Calculated properties

We ran r²SCAN+rVV10 with HSE06 band edges on a GaGeTe/MoSe$_{2}$ van der Waals heterostructure (remark: this method failed a lab check: barrier for holes) and found that its hole barrier from the lower sheet into the upper is -0.253 eV.
We ran r²SCAN+rVV10 with HSE06 band edges on a HfS$_{2}$/WSe$_{2}$ van der Waals heterostructure (remark: this method failed a lab check: barrier for holes) and found that its hole barrier from the lower sheet into the upper is 1.61 eV.
We ran r²SCAN+rVV10 with HSE06 band edges on a BiOCl/SiH van der Waals heterostructure (remark: this method failed a lab check: barrier for holes) and found that its hole barrier from the lower sheet into the upper is 2.63 eV.
We ran r²SCAN+rVV10 with HSE06 band edges on LaOI on Cu2WS4 (remark: this method failed a lab check: barrier for holes) and found that its hole barrier from the lower sheet into the upper is 0.630 eV.
When CdI2 on BiBrTe is calculated with r²SCAN+rVV10 with HSE06 band edges (remark: this method failed a lab check: barrier for holes), the hole barrier from the lower sheet into the upper is 0.760 eV.
We ran r²SCAN+rVV10 with HSE06 band edges on an In2Se3-oct/phosphorene van der Waals heterostructure (remark: unreliable, as it has next to no gap; this method failed a lab check: barrier for holes) and found that its hole barrier from the lower sheet into the upper is 1.169 eV.
When MoO3 on GaSe is calculated with r²SCAN+rVV10 with HSE06 band edges (remark: unreliable, as it has next to no gap; this method failed a lab check: barrier for holes), the hole barrier from the lower sheet into the upper is 2.371 eV.
When SnO on WSSe is calculated with r²SCAN+rVV10 with HSE06 band edges (remark: this method failed a lab check: barrier for holes), the hole barrier from the lower sheet into the upper is 0.902 eV.
When a PtSSe/WSTe van der Waals heterostructure is calculated with r²SCAN+rVV10 with HSE06 band edges (remark: this method failed a lab check: barrier for holes), the hole barrier from the lower sheet into the upper is 1.30 eV.
We ran r²SCAN+rVV10 with HSE06 band edges on BiOBr on Sb2Te2Se (remark: this method failed a lab check: barrier for holes) and found that its hole barrier from the lower sheet into the upper is 2.726 eV.
We ran r²SCAN+rVV10 with HSE06 band edges on a CdI$_{2}$/BiI$_{3}$ van der Waals heterostructure (remark: this method failed a lab check: barrier for holes) and found that its hole barrier from the lower sheet into the upper is -0.142 eV.
When a WSe$_{2}$/BiI$_{3}$ van der Waals heterostructure is calculated with r²SCAN+rVV10 with HSE06 band edges (remark: this method failed a lab check: barrier for holes), the hole barrier from the lower sheet into the upper is -1.57 eV.
When a LaOCl/HfS$_{2}$ van der Waals heterostructure is calculated with r²SCAN+rVV10 with HSE06 band edges (remark: this method failed a lab check: barrier for holes), the hole barrier from the lower sheet into the upper is 1.16 eV.
We ran r²SCAN+rVV10 with HSE06 band edges on MoS2 on ZrS2 (remark: this method failed a lab check: barrier for holes) and found that its hole barrier from the lower sheet into the upper is -0.745 eV.
We ran r²SCAN+rVV10 with HSE06 band edges on a CaFI/HfS$_{2}$ van der Waals heterostructure (remark: this method failed a lab check: barrier for holes) and found that its hole barrier from the lower sheet into the upper is 0.156 eV.
We ran r²SCAN+rVV10 with HSE06 band edges on BiBrTe on PtSe2 (remark: this method failed a lab check: barrier for holes) and found that its hole barrier from the lower sheet into the upper is 0.144 eV.
When MgAl2Se4 on Bi2Se3 is calculated with r²SCAN+rVV10 with HSE06 band edges (remark: unreliable, as it has next to no gap; this method failed a lab check: barrier for holes), the hole barrier from the lower sheet into the upper is -0.952 eV.
We ran r²SCAN+rVV10 with HSE06 band edges on a Sb$_{2}$Te$_{3}$/GeI$_{2}$ van der Waals heterostructure (remark: this method failed a lab check: barrier for holes) and found that its hole barrier from the lower sheet into the upper is -1.104 eV.
We ran r²SCAN+rVV10 with HSE06 band edges on a HfSeS/BiITe van der Waals heterostructure (remark: this method failed a lab check: barrier for holes) and found that its hole barrier from the lower sheet into the upper is 0.335 eV.
We ran r²SCAN+rVV10 with HSE06 band edges on a PtSeTe/In2Se3-oct van der Waals heterostructure (remark: unreliable, as it has next to no gap; this method failed a lab check: barrier for holes) and found that its hole barrier from the lower sheet into the upper is -1.683 eV.
When Mo0.75W0.25Te2 on InSe is calculated with r²SCAN+rVV10 with HSE06 band edges (remark: this method failed a lab check: barrier for holes), the hole barrier from the lower sheet into the upper is -1.411 eV.
When a MgCl$_{2}$/Bi$_{2}$Te$_{2}$Se van der Waals heterostructure is calculated with r²SCAN+rVV10 with HSE06 band edges (remark: this method failed a lab check: barrier for holes), the hole barrier from the lower sheet into the upper is 3.59 eV.